Computed values

Within r2SCAN meta-GGA, D023-ZrGa3 is found to have an elastic constant (C11) of 208 GPa, an elastic constant (C12) of 69.1 GPa, an elastic constant (C13) of 51.4 GPa, an elastic constant (C33) of 208 GPa, an elastic constant (C44) of 71.1 GPa and an elastic constant (C66) of 90.7 GPa. NaLiHSiB3O8 in P21/c was studied in r2SCAN meta-GGA, where its elastic constant (C11) equals 125 GPa, its elastic constant (C12) equals 28.0 GPa, its elastic constant (C13) equals 11.2 GPa, its elastic constant (C22) equals 109 GPa, its elastic constant (C23) equals 42.5 GPa and its elastic constant (C33) equals 131 GPa. Within r2SCAN meta-GGA, Ca10Pt7Ge3 in P63/mcm is found to have an elastic constant (C11) of 108 GPa, an elastic constant (C12) of 55.2 GPa, an elastic constant (C13) of 50.1 GPa, an elastic constant (C33) of 134 GPa and an elastic constant (C44) of 19.2 GPa. Within r²SCAN+rVV10, ZrSnS3 in P21/m is found to have an elastic constant (C46) of 2.3 GPa. Within r2SCAN meta-GGA, BiRhGeO6 in P-31c is found to have an elastic constant (C11) of 283 GPa, an elastic constant (C12) of 124 GPa, an elastic constant (C13) of 80.8 GPa, an elastic constant (C33) of 142 GPa, an elastic constant (C44) of 76.8 GPa and an elastic constant (C15) of 24.2 GPa. C8H9N3O2 in P-1 was studied in r²SCAN+rVV10, where its elastic constant (C11) equals 17.6 GPa, its elastic constant (C12) equals 10.0 GPa, its elastic constant (C13) equals 6.3 GPa, its elastic constant (C22) equals 19.4 GPa, its elastic constant (C23) equals 15.3 GPa and its elastic constant (C33) equals 39.5 GPa. CrRh3As4 in Pm was studied in r2SCAN meta-GGA, where its elastic constant (C11) equals 228 GPa, its elastic constant (C12) equals 108 GPa, its elastic constant (C13) equals 105 GPa, its elastic constant (C22) equals 217 GPa, its elastic constant (C23) equals 99.6 GPa and its elastic constant (C33) equals 212 GPa. Within r²SCAN+rVV10, RbAu3Se2 in P-3m1 is found to have an elastic constant (C11) of 33.6 GPa, an elastic constant (C12) of 17.8 GPa, an elastic constant (C13) of 16.8 GPa, an elastic constant (C33) of 23.3 GPa, an elastic constant (C44) of 15.4 GPa and an elastic constant (C14) of -5.4 GPa. Ta5Mo4Mn in P4/mmm was studied in r2SCAN meta-GGA, where its elastic constant (C11) equals 414 GPa, its elastic constant (C12) equals 158 GPa, its elastic constant (C13) equals 157 GPa, its elastic constant (C33) equals 411 GPa, its elastic constant (C44) equals 68.6 GPa and its elastic constant (C66) equals 72.9 GPa. Sr2Ca6Au in Fm-3m was studied in r2SCAN meta-GGA, where its elastic constant (C11) equals 22.0 GPa, its elastic constant (C12) equals 15.3 GPa and its elastic constant (C44) equals 12.8 GPa. Within r²SCAN+U, FeSiF6 in P-1 is found to have an elastic constant (C45) of -5.2 GPa, an elastic constant (C46) of -13.2 GPa and an elastic constant (C56) of -3.7 GPa. Within r2SCAN meta-GGA, monazite-type YPO4 is found to have an elastic constant (C44) of 69.0 GPa, an elastic constant (C55) of 63.3 GPa, an elastic constant (C66) of 60.4 GPa, an elastic constant (C15) of 5.5 GPa, an elastic constant (C25) of -16.2 GPa and an elastic constant (C35) of -14.8 GPa.